[PBEsol+DMFT] hexagonal Sn₂InPd₃ in P-6m2, at 1 GPa: Sommerfeld coefficient = 5.814 mJ/(mol K²)
[PBEsol+DMFT] hexagonal Co₁₃Ti₃ in P-6m2: Sommerfeld coefficient = 109.44 mJ/(mol K²)
[PBEsol+DMFT] rhombohedral Co₅Fe₂ in R-3m: Sommerfeld coefficient = 101.64 mJ/(mol K²)
[PBEsol+DMFT] VP in Pnma: Sommerfeld coefficient = 2.280 mJ/(mol K²)
[PBEsol+DMFT] tetragonal Cu₄Ni₅Ru in P4/mmm: Sommerfeld coefficient = 35.50 mJ/(mol K²)
[PBEsol+DMFT] tetragonal V₄N₃ in I4/mmm, cell parameters taken from Nb₄N₃: Sommerfeld coefficient = 38.696 mJ/(mol K²)
[PBEsol+DMFT] tetragonal CoW₄ in I4/m: Sommerfeld coefficient = 28.575 mJ/(mol K²)
[PBEsol+DMFT] tetragonal Ni₂PtCo₅ in I4/mmm: Sommerfeld coefficient = 134.80 mJ/(mol K²)